When Bi$_2$CaIr (P4/nmm) is calculated with r²SCAN+rVV10, the nearest-neighbour Ir–Bi distance is 2.76 Å, the Bi–Bi nearest-neighbor distance is 3.18 Å and the nearest-neighbour Ca–Ir distance is 3.22 Å. We ran SevenNet-l3i5 (machine-learned potential) on MnPd$_4$Sc$_5$ (P4/mmm) and found that its average volume per atom is 17.9 A^3/atom. We ran HSE06 + spin-orbit coupling on HfTi2Ni2Pd2As4 (Pm) and found that its σ/τ at zero doping and T = 300 K is 14 ×10¹⁸ per Ω m s, its σ/τ at zero doping and T = 600 K is 17 ×10¹⁸ per Ω m s and its σ/τ at zero doping and T = 900 K is 21 ×10¹⁸ per Ω m s. When F$_3$OSb (Imma) is calculated with r²SCAN+rVV10, the E$_{hull}$ is 95 meV atom⁻¹, the cohesive energy is 3.75 eV per atom, the ρ is 4.92 g/cm³ and the formation energy per atom including spin-orbit coupling is -2.076 eV per atom. When MgAg7Zn2Sb2 (Cmmm) is calculated with DFT-r2SCAN, the CIELAB lightness L* is 84, the a* is 1, the color parameter b* is 0.00 and the CIELAB chroma C* is 1. When Se$_4$SiZn$_2$ (I$\bar{4}$2m) is calculated with DFT-r2SCAN, the E$_{hull}$ is 12 meV atom⁻¹, the cohesive energy is 3.23 eV per atom and the ρ is 4.69 g/cm³. When BC$_4$CuN$_4$ (P$\bar{4}$3m) is calculated with HSE06+BSE, the binding energy of the lowest Q = 0 exciton is 1.561 eV, the E$_X$ (lowest bright state) is 3.493 eV and the n(589 nm) with excitonic effects is 1.964. When the (010) AgGaSTe surface (Cc) is calculated with r²SCAN+rVV10, the E$_{vac}$ − E$_{VBM}$ is 5.67 eV. When the (11$\bar{2}$0) I$_2$RbTl surface (R3m) (9.8 Å thick film) is calculated with DFT-r2SCAN, the CBM depth below vacuum is 1.85 eV. We ran DFT-r2SCAN on C$_3$Ca$_3$IrN$_3$ (P6$_3$/m) and found that its static relative permittivity is 12.5. We ran DFT-r2SCAN on Al$_4$GeS$_7$ (Pmn2$_1$) and found that its calculated volume deformation potential of the minimum direct band gap is -0.42 eV and its bulk modulus B is 25.8 GPa. When Hg2CdS3 (Cmc21) is calculated with r²SCAN+rVV10, the average on-site force constant of Hg is 69 N/m, the average on-site force constant of Cd is 96 N/m and the average on-site force constant of S is 119 N/m. We ran r²SCAN+rVV10 on Br$_4$Cl$_2$PtTl$_2$ (C2/m) and found that its avg. Bader vol. (Tl) is 29.9 Å3, its avg. Bader vol. (Pt) is 15.2 Å3, its avg. Bader vol. (Br) is 30.8 Å3 and its avg. Bader vol. (Cl) is 26.9 Å3. When MnCoSi2 (P4/mmm) is calculated with DFT-r2SCAN, the T$_C$ is 63 K, the mean-field ordering temperature is 116 K, the Θ$_{CW}$ is 116 K and the bandwidth of the spin-wave dispersion is 286 meV. We ran DFT-r2SCAN on AgInAt4 (I-4) and found that its conduction-band effective mass is 0.27 m₀. When Ru4IrPdGe2 (P-4m2) is calculated with mBEEF (remark: doubtful: it includes the strain energy of another functional's geometry), the formation energy per atom is -0.06 eV per atom. We ran DFT-r2SCAN on BrF$_6$K (R$\bar{3}$m) and found that its modulus of rigidity is 9.5 GPa, its E is 24.7 GPa, its Poisson's coefficient ν is 0.30, its ρ is 3.20 g/cm³, its bulk modulus B is 20.9 GPa and its universal anisotropy index A^U is 0.56. When the (20$\bar{1}$) Ni$_5$Si$_3$ surface (C2/c) (non-spin-polarized) is calculated with DFT-r2SCAN, the γ$_{surf}$ is 1.93 J m-2. We ran GW (G₀W₀@PBEsol) on Al$_2$Ga$_4$In$_2$S$_4$Se$_3$Te (Cm) and found that its calculated E$_g$ is 1.58 eV. We ran DFT-r2SCAN on AuOTiZr$_2$ (P4/mmm) and found that its unscreened intraband plasma energy is 3.17 eV, its first (lowest) plasmon energy is 15.70 eV, its negative of the ratio of the real to the imaginary part of the permittivity at 633 nm is 0.10, its α$_s$ (opaque sample) is 43 %, its light transmittance τ$_v$ of a 10 nm layer is 24 % and its mean imaginary part of the interband dielectric function from 800 to 2500 nm is 37. When Al$_2$GeO$_6$Pb (C2/c) is calculated with DFT-r2SCAN, the DOS effective mass m$_d$* of the conduction band is 3.3 m₀, the electron effective density of states (Nc) at 300 K is 1.5e+20 cm^-3, the spacing of the two lowest CBs is 0.24 eV, the hole effective mass m$_p$* is 6.2 m₀, the density of states effective mass of holes is 12 m₀ and the valence-band effective DOS at 300 K is 9.8e+20 cm^-3. We ran r²SCAN+rVV10 on K$_2$S$_6$Sc$_2$Sn (C2/m) and found that its maximum phonon frequency is 375 cm⁻¹, its zone-center wavenumber ν$_{LO}$ of the highest longitudinal mode is 375 cm⁻¹, its centroid of the phonon DOS is 199 cm⁻¹, its equivalent Debye temperature for the first phonon frequency moment is 382 K, its largest phonon DOS gap is 0 cm⁻¹ and its zero-point energy correction is 37.0 meV atom⁻¹. We ran DFT (LDA) on Ag$_2$HgS$_4$Si (I$\bar{4}$2m) and found that its calculated E$_g$ is 0.30 eV. We ran r²SCAN+rVV10 on CuSb$_2$Sr$_6$ (P$\bar{6}$2m) and found that its nearest-neighbour Sr–Cu distance is 3.27 Å and its nearest-neighbour Sr–Sb distance is 3.37 Å. When PtGa (P63/mmc) is calculated with OFR2, the DOS within ~0.2 eV of E$_F$ is 0.239 states/eV per atom. When Al$_5$Au$_7$ (C2/m) is calculated with DFT-r2SCAN, the PDOS(E$_F$) of gold 5d orbitals per eV per atom of Au is 0.067 and the PDOS(E$_F$) of aluminum 3p orbitals per eV per atom of Al is 0.29. We ran N12 on MgNV$_3$ (Pm$\bar{3}$m) and found that its average volume per atom is 12.4 A^3/atom. We ran r²SCAN+U on AlNiO$_6$Ta (Pbcn) and found that its average volume per atom is 10.0 A^3/atom. We ran HSE06 + spin-orbit coupling on mobile holes (h⁺) in AlCaN$_3$Si (P2$_1$) and found that its thermoelectric power at 900 K and a carrier density of 1e+18 cm⁻³ is 775 μV/K, its thermoelectric power at 900 K and a carrier density of 1e+19 cm⁻³ is 576 μV/K, its thermoelectric power at 900 K and a carrier density of 1e+20 cm⁻³ is 379 μV/K and its thermoelectric power at 900 K and a carrier density of 1e+21 cm⁻³ is 188 μV/K. We ran DFT-r2SCAN on Rb$_2$S$_6$Ta$_3$ (Cmc2$_1$) and found that its mean Bader effective charge Q$_B$ of Rb is 0.81 e, its mean Bader effective charge Q$_B$ of Ta is 1.74 e and its mean Bader effective charge Q$_B$ of S is -1.14 e. When BaCu$_9$Sn$_4$ (I4/mcm) is calculated with DFT-r2SCAN, the maximum ρλ over the transport axes is 51.5 ×10⁻¹⁶ Ω m². When KLaO$_2$ (R$\bar{3}$m) (partner: Al(001), face: (1 0 7)) is calculated with DFT-r2SCAN, the W$_{adh}$ with Al(001) (DFT, r²SCAN) is 0.11 J m-2.